First-principles data

We ran CHGNet 0.3.0 (machine-learned potential) on tetragonal Sr2CuZnO4 (space group P4/mmm) (+2% (001) biaxial strain) (remark: without LO-TO splitting) and found that its highest optical phonon frequency at Γ is 634 cm^-1.